Computed values

At the PBEsol level, SiGeO4 in I-4m2 (remark: without LO-TO splitting) shows a top zone-centre optical mode of 863 cm-1.